DFT results

Task: estimate the r²SCAN+rVV10 result for Tl6MoO12 [R-3, No. 148].
Answer: calculated band gap 0.68 eV